Simulation summary

Calculations on CrRu<sub>3</sub> (Pmm2, orthorhombic) with r2SCAN yield an energy above hull of 47 meV/atom, a cohesive energy of 5.55 eV/atom, a states at Fermi level of 0.89 per eV per atom, an unenhanced Sommerfeld coefficient of 8.40 mJ/(mol K²) and a density of 11.05 g/cm³.

With r2SCAN, we obtain for Ni<sub>6</sub>RhGa (C2/m, monoclinic) an energy above hull of 72 meV/atom, a cohesive energy of 4.64 eV/atom, a states at Fermi level of 1.03 per eV per atom, an unenhanced Sommerfeld coefficient of 19.44 mJ/(mol K²) and a density of 9.65 g/cm³.

Calculations on Ca<sub>2</sub>Ir<sub>2</sub>Ga (Immm, orthorhombic) with r2SCAN yield an energy above hull of 0.0 meV/atom, a cohesive energy of 4.89 eV/atom, a states at Fermi level of 0.34 per eV per atom, an unenhanced Sommerfeld coefficient of 3.95 mJ/(mol K²), a density of 8.70 g/cm³ and a formation energy with spin-orbit coupling of -0.624 eV/atom.

With r2SCAN+rVV10, we obtain for K<sub>2</sub>ThPuTe<sub>4</sub> (P2/m, monoclinic) an energy above hull of 13 meV/atom, a cohesive energy of 4.19 eV/atom, a states at Fermi level of 0.53 per eV per atom, an unenhanced Sommerfeld coefficient of 9.92 mJ/(mol K²), a density of 6.02 g/cm³ and a formation energy with spin-orbit coupling of -1.424 eV/atom.

Calculations on BaPdAg (P-6m2, hexagonal) with r2SCAN yield an energy above hull of 61 meV/atom, a cohesive energy of 3.41 eV/atom, a states at Fermi level of 0.34 per eV per atom, an unenhanced Sommerfeld coefficient of 2.40 mJ/(mol K²) and a density of 7.02 g/cm³.

Calculations on TiGe<sub>2</sub> (titanium digermanide) (P6<sub>2</sub>22, hexagonal) with r2SCAN yield an energy above hull of 62 meV/atom, a cohesive energy of 4.53 eV/atom, a states at Fermi level of 0.42 per eV per atom, an unenhanced Sommerfeld coefficient of 3.00 mJ/(mol K²) and a density of 6.77 g/cm³. As measured, TiGe2 (TiSi2 type, Fddd) has a density of 6.69 g/cm³ (X-ray).

With r2SCAN, we obtain for Ba<sub>2</sub>Zn<sub>2</sub>In (C2/m, monoclinic) an energy above hull of 60 meV/atom, a cohesive energy of 2.20 eV/atom, a states at Fermi level of 0.75 per eV per atom, an unenhanced Sommerfeld coefficient of 8.80 mJ/(mol K²) and a density of 5.44 g/cm³.

Calculations on NaCuCrSe<sub>3</sub> (P2<sub>1</sub>/m, monoclinic) with r2SCAN yield an energy above hull of 37 meV/atom, a cohesive energy of 3.44 eV/atom, a states at Fermi level of 0.28 per eV per atom, an unenhanced Sommerfeld coefficient of 4.02 mJ/(mol K²) and a density of 4.99 g/cm³.

Calculations on La<sub>2</sub>Rh<sub>2</sub>CuGe<sub>3</sub> (Amm2, orthorhombic) with r2SCAN yield an energy above hull of 0.0 meV/atom, a cohesive energy of 5.17 eV/atom, a states at Fermi level of 0.56 per eV per atom, an unenhanced Sommerfeld coefficient of 10.64 mJ/(mol K²) and a density of 8.04 g/cm³.

Calculations on TaCo<sub>4</sub>Ir (F-43m, cubic) with r2SCAN yield an energy above hull of 16 meV/atom, a cohesive energy of 5.87 eV/atom, a states at Fermi level of 0.87 per eV per atom, an unenhanced Sommerfeld coefficient of 12.24 mJ/(mol K²), a density of 13.68 g/cm³ and a formation energy with spin-orbit coupling of -0.204 eV/atom.

With r2SCAN, we obtain for CrTi<sub>3</sub>Se<sub>6</sub> (R-3, rhombohedral) an energy above hull of 0.0 meV/atom, a cohesive energy of 4.50 eV/atom, a states at Fermi level of 0.48 per eV per atom, an unenhanced Sommerfeld coefficient of 11.4 mJ/(mol K²) and a density of 5.41 g/cm³.

With r2SCAN+rVV10, we obtain for TlSe-type In<sub>0.5</sub>Ga<sub>0.5</sub>Se (I4/mcm, tetragonal) an energy above hull of 86 meV/atom, a cohesive energy of 3.35 eV/atom, a states at Fermi level of 0.03 per eV per atom, an unenhanced Sommerfeld coefficient of 0.14 mJ/(mol K²) and a density of 5.62 g/cm³.

Calculations on ZrTiPt (Amm2, orthorhombic) with r2SCAN yield an energy above hull of 112 meV/atom, a cohesive energy of 6.11 eV/atom, a states at Fermi level of 0.91 per eV per atom, an unenhanced Sommerfeld coefficient of 6.45 mJ/(mol K²), a density of 10.25 g/cm³ and a formation energy with spin-orbit coupling of -0.758 eV/atom.

With r2SCAN, we obtain for Sc<sub>2</sub>Pt<sub>2</sub>In (Immm, orthorhombic) an energy above hull of 77 meV/atom, a cohesive energy of 5.43 eV/atom, a states at Fermi level of 0.46 per eV per atom, an unenhanced Sommerfeld coefficient of 5.35 mJ/(mol K²), a density of 10.23 g/cm³ and a formation energy with spin-orbit coupling of -1.053 eV/atom.

Calculations on Zr<sub>2</sub>Ni<sub>3</sub>In<sub>5</sub> (Cmc2<sub>1</sub>, orthorhombic) with r2SCAN yield an energy above hull of 66 meV/atom, a cohesive energy of 4.05 eV/atom, a states at Fermi level of 0.42 per eV per atom, an unenhanced Sommerfeld coefficient of 9.8 mJ/(mol K²) and a density of 8.43 g/cm³.

Calculations on Sc<sub>3</sub>VRu<sub>4</sub> (P4/mmm, tetragonal) with r2SCAN yield an energy above hull of 9 meV/atom, a cohesive energy of 5.79 eV/atom, a states at Fermi level of 0.40 per eV per atom, an unenhanced Sommerfeld coefficient of 7.60 mJ/(mol K²) and a density of 7.91 g/cm³.

Calculations on V<sub>2</sub>Pd<sub>9</sub>Zn (P4/mmm, tetragonal) with r2SCAN yield an energy above hull of 2 meV/atom, a cohesive energy of 4.29 eV/atom, a states at Fermi level of 0.79 per eV per atom, an unenhanced Sommerfeld coefficient of 22.4 mJ/(mol K²) and a density of 10.72 g/cm³.

With r2SCAN, we obtain for CeTb2YN4 (P2/m) an energy above hull of 10 meV/atom, a states at Fermi level of 0.45 per eV per atom, an unenhanced Sommerfeld coefficient of 8.56 mJ/(mol K²), a density of 8.23 g/cm³ and a net moment without the 4f moments of Tb of 0.53 μB per formula unit.

Calculations on YbZr(PO<sub>4</sub>)<sub>2</sub> (C2, monoclinic) with r2SCAN yield an energy above hull of 60 meV/atom, a cohesive energy of 6.11 eV/atom, a states at Fermi level of 0.53 per eV per atom, an unenhanced Sommerfeld coefficient of 14.9 mJ/(mol K²), a density of 5.40 g/cm³ and a formation energy with spin-orbit coupling of -3.005 eV/atom.

Calculations on NiCuBi (P4/nmm, tetragonal) with r2SCAN yield an energy above hull of 100 meV/atom, a cohesive energy of 3.51 eV/atom, a states at Fermi level of 0.59 per eV per atom, an unenhanced Sommerfeld coefficient of 4.17 mJ/(mol K²), a density of 10.98 g/cm³ and a formation energy with spin-orbit coupling of 0.145 eV/atom.

With r2SCAN, we obtain for Rh<sub>3</sub>Zn<sub>2</sub>In (P4/mmm, tetragonal) an energy above hull of 6 meV/atom, a cohesive energy of 4.09 eV/atom, a states at Fermi level of 0.36 per eV per atom, an unenhanced Sommerfeld coefficient of 5.10 mJ/(mol K²) and a density of 10.71 g/cm³.

With r2SCAN, we obtain for Mn2 P2 Y1 (I4/mmm) an energy above hull of 152 meV/atom, a cohesive energy of 4.40 eV/atom, a states at Fermi level of 0.54 per eV per atom, an unenhanced Sommerfeld coefficient of 6.35 mJ/(mol K²) and a density of 5.38 g/cm³.

Calculations on Cs<sub>3</sub>TlU<sub>2</sub>Te<sub>6</sub> (C2/m, monoclinic) with r2SCAN+rVV10 yield an energy above hull of 0.0 meV/atom, a cohesive energy of 3.76 eV/atom, a states at Fermi level of 0.19 per eV per atom, an unenhanced Sommerfeld coefficient of 5.3 mJ/(mol K²), a density of 6.19 g/cm³ and a formation energy with spin-orbit coupling of -1.106 eV/atom.

Calculations on V<sub>12</sub>ZnSn<sub>3</sub> (Pmmm, orthorhombic) with r2SCAN yield an energy above hull of 21 meV/atom, a cohesive energy of 4.31 eV/atom, a states at Fermi level of 0.54 per eV per atom, an unenhanced Sommerfeld coefficient of 20.5 mJ/(mol K²), a density of 6.96 g/cm³ and a formation energy with spin-orbit coupling of -0.101 eV/atom.

Calculations on ordered La<sub>3</sub>AsTe<sub>1.5</sub>Se<sub>0.5</sub> (C2/m, monoclinic) with r2SCAN+rVV10 yield an energy above hull of 2 meV/atom, a cohesive energy of 5.44 eV/atom, a states at Fermi level of 0.42 per eV per atom, an unenhanced Sommerfeld coefficient of 5.94 mJ/(mol K²), a density of 6.39 g/cm³ and a formation energy with spin-orbit coupling of -1.958 eV/atom.

Calculations on ordered LaAu<sub>2</sub>Ga<sub>1.5</sub>Al<sub>0.5</sub> (P-4m2, tetragonal) with r2SCAN yield an energy above hull of 3 meV/atom, a cohesive energy of 4.15 eV/atom, a states at Fermi level of 0.53 per eV per atom, an unenhanced Sommerfeld coefficient of 6.30 mJ/(mol K²), a density of 10.39 g/cm³ and a formation energy with spin-orbit coupling of -0.807 eV/atom.

With r2SCAN, we obtain for Sc<sub>6</sub>CuTe<sub>2</sub> (P-62m, hexagonal) an energy above hull of 0.0 meV/atom, a cohesive energy of 4.31 eV/atom, a states at Fermi level of 0.93 per eV per atom, an unenhanced Sommerfeld coefficient of 19.80 mJ/(mol K²), a density of 4.95 g/cm³ and a formation energy with spin-orbit coupling of -0.681 eV/atom.

Calculations on Hf1 La1 N3 Ta1 (P21/m) with r2SCAN yield an energy above hull of 63 meV/atom, a cohesive energy of 7.04 eV/atom, a states at Fermi level of 0.28 per eV per atom, an unenhanced Sommerfeld coefficient of 3.96 mJ/(mol K²), a density of 11.34 g/cm³ and a formation energy with spin-orbit coupling of -1.597 eV/atom.

Calculations on ordered Rb<sub>0.5</sub>K<sub>0.5</sub>AlSn (P4mm, tetragonal) with r2SCAN yield an energy above hull of 33 meV/atom, a cohesive energy of 2.77 eV/atom, a states at Fermi level of 0.18 per eV per atom, an unenhanced Sommerfeld coefficient of 1.23 mJ/(mol K²), a density of 3.67 g/cm³ and a formation energy with spin-orbit coupling of -0.217 eV/atom.

With r2SCAN+rVV10, we obtain for Tl<sub>2</sub>AlCr<sub>2</sub>Te<sub>6</sub> (C2/m, monoclinic) an energy above hull of 56 meV/atom, a cohesive energy of 3.22 eV/atom, a states at Fermi level of 0.32 per eV per atom, an unenhanced Sommerfeld coefficient of 8.4 mJ/(mol K²), a density of 6.65 g/cm³ and a formation energy with spin-orbit coupling of -0.387 eV/atom.

Calculations on Ta<sub>6</sub>NbPd (Cmmm, orthorhombic) with r2SCAN yield an energy above hull of 55 meV/atom, a cohesive energy of 7.34 eV/atom, a states at Fermi level of 0.82 per eV per atom, an unenhanced Sommerfeld coefficient of 15.44 mJ/(mol K²), a density of 15.26 g/cm³ and a formation energy with spin-orbit coupling of -0.056 eV/atom.

Calculations on Cs2PdAt6 (Fm-3m) with r2SCAN+rVV10 yield an energy above hull of 0.0 meV/atom, a states at Fermi level of 0.33 per eV per atom, an unenhanced Sommerfeld coefficient of 7.11 mJ/(mol K²), a density of 7.12 g/cm³ and a formation energy with spin-orbit coupling of -0.767 eV/atom.